Calculated properties

Calculations on Ba2PuPoO6 (P-1) with r2SCAN+U yield an abs(m_spin) on Pu (SOC) of 3.38 μB and a total spin magnetization with SOC of 3.83 μB per formula unit.
With DFT-LDA, we obtain for NbWMn2 (Fm-3m) a density of states within about 0.2 eV of the Fermi energy of 1.148 states/eV per atom and an average electron speed at the Fermi level of 2.596 10⁵ m/s.
Calculations on C36H26Cl2N2O8 (P-1) with r2SCAN+rVV10 yield an energy above the ground-state hull of 240 meV atom⁻¹, a cohesive energy (E_coh) of 5.27 eV/atom and a volumetric mass density of 1.57 g/cm^3.
With r2SCAN meta-GGA, we obtain for Y2ScGaO (P4/mmm) a bare plasma frequency ωpl of 3.73 eV, an rms electron group velocity at EF of 3.80 ×10⁵ m/s, a ρ0 × λ of 14.1 ×10⁻¹⁶ Ω m², a minimum plasma energy ħω_p of 3.67 eV, a largest principal value of ωp of 3.75 eV and an electrical resistivity times electron mean free path (ρ·λ) for transport along the best axis of 13.8 ×10⁻¹⁶ Ω m².
With r2SCAN meta-GGA, we obtain for ScZrCoRu (P4mm) a logarithmic volume derivative of the magnetic moment of 1.94 and a K of 140 GPa.
With r2SCAN meta-GGA, we obtain for RaPbTeO6 (P312) a mh (∥ ab) of 6.6 m_e and a hole effective mass along [001] of 4.6 m_e.
Calculations on In2TeS (R3m) with PET-MAD-S 1.6 (machine-learned potential) yield a G_Hill of 19.51 GPa, an E_VRH of 50.85 GPa, a c11 of 70.07 GPa, a c12 of 34.39 GPa, a c13 of 27.33 GPa and a c33 of 69.84 GPa.
With r2SCAN meta-GGA, we obtain for Li4HoEr3S8 (R-3m) an energy above the ground-state hull of 0.0 meV atom⁻¹ and a volumetric mass density of 4.94 g/cm^3.
Calculations on Ni2Fe3W(PO4)6 (R3) with r2SCAN+U yield a slope of Eg versus pressure of 16.7 meV/GPa, a theoretical derivative of the band gap with respect to ln V of -2.39 eV, a theoretical rate of change of the minimum vertical gap with the natural logarithm of volume of -2.52 eV, a logarithmic volume derivative of the magnetic moment of 0.04 and a K of 143 GPa.
Calculations on As3SeS2Cl3 (P1) (ordering with P1 symmetry, 53% of pairs unlike) with HISS yield a conduction-band effective mass of 0.46 m_e.
Calculations on Zn2InGa6 (C2/m) with r2SCAN meta-GGA yield a nearest-neighbour Zn–Zn distance of 2.48 Å, a shortest Zn–Ga bond length of 2.53 Å, a nearest-neighbour Ga–Ga distance of 2.56 Å and a shortest In–Ga bond length of 2.96 Å.
Calculations on NbCoNiAl (F-43m) ([111] axis strained uniaxially by +2%) with WC yield a net spin moment of 0.17 μB/atom.
With phonons alone in r2SCAN, at 300 K, we obtain for Sc3InN2 (P63/mmc) an electronic mean free path ℓ at T = 300 K from r²SCAN, with any spin–orbit coupling correction included of 9.6 nm and a phonon-limited electrical resistivity at 300 K (r2SCAN, including any spin-orbit correction) of 17.75 uOhm cm.
With r2SCAN with HSE06 band edges, we obtain for interstitial H in AgNiSbS3 (P212121) (remark: further charges may be stable) a 0–0 transition energy for hole capture starting from charge state -1 of 1.11 eV, a lattice reorganization energy λ (h⁺ capture, initial q = -1) of 0.18 eV, a ⟨ħω⟩ (h⁺ capture, initial q = -1) of 78 meV, a classical barrier height Eb for nonradiative h⁺ capture at q = -1 of 1.23 eV, an Eem (radiative h⁺ capture, initial charge -1) of 0.93 eV and a PL FWHM (300 K, hole capture, initial charge -1) of 0.29 eV.
Calculations on Ba4Hg2AsP3 (P1) (ordering with Cm symmetry, 44% of pairs unlike) with HSE06 hybrid DFT yield a lattice constant a of 17.18 Å, a unit-cell parameter b of 4.498 Å, a c lattice constant of 8.036 Å, a volumetric mass density of 5.982 g/cm^3 and an average nearest-neighbor distance of 2.886 Å.
With r2SCAN meta-GGA, we obtain for the (11-20) surface of Sr4IrO6 (R-3c) (ending in 2 Sr over 2 O) a theoretical electronic band gap of the surface of 0.15 eV.
With r2SCAN meta-GGA, we obtain for MgMnRu2C (P4/mmm) an abs. cross section per particle volume (small sphere in water, 400–700 nm) of 14 μm²/μm³ and an abs. cross section per particle volume (small sphere in water, 700–1350 nm) of 5.3 μm²/μm³.
Calculations on HfZrPdAg (P4mm) with r2SCAN meta-GGA yield an ε″ (interband, 0.5 eV) of 8.5, an ε″ (interband, 0.75 eV) of 19, an ε″ (interband, 1 eV) of 34, an ε″ (interband, 1.25 eV) of 40, an ε″ (interband, 1.5 eV) of 34 and an ε″ (interband, 2 eV) of 17.
Calculations on CsRbMnCl4 (P21/m) with r2SCAN+U+rVV10 shifted to the HSE06 gap yield an E_onset (direct absorption, α = 1/μm) of 5.62 eV, a theoretical blueshift of the absorption onset from the bandgap of 0.33 eV, an E_onset (direct absorption, α = 10/μm) of 6.58 eV, a linear absorption coefficient (direct transitions, 589 nm) of 0.00 per μm and an ideal solar cell efficiency for a 0.5 μm thick absorber with direct absorption only of 0.0 %.
With r2SCAN with spin–orbit coupling, we obtain for VCoNi6 (Amm2) a magnetic polarization J (spin only) of 0.43 T.
With r2SCAN+D3(BJ), we obtain for orthorhombic CuGeO3 (Pmma) (+0.5% biaxial strain in the (001) plane) (remark: not the ground state) a distance from Cu to its farthest first-shell neighbor of 1.935 Å and a strain perpendicular to the (001) plane of -0.532 %.
Calculations on an aluminum(100) (Fm-3m)/SrN2O6(100) (Pa-3) junction with r2SCAN+rVV10 (remark: this method failed a lab check: work of separation) yield a work of separation of 4.86 J/m².
With r2SCAN meta-GGA, we obtain for Y3Au2Zn2Si4 (Immm) an ε″ (interband, 3 eV) of 15 and an ε″ (interband, 5 eV) of 9.1.
With PBEsol+DMFT, we obtain for a two-dimensional crystal of AuCoF6 a maximum PM-phase persistent d-shell moment of 3.788 μB and a largest instantaneous d-shell magnetic moment of 3.815 μB.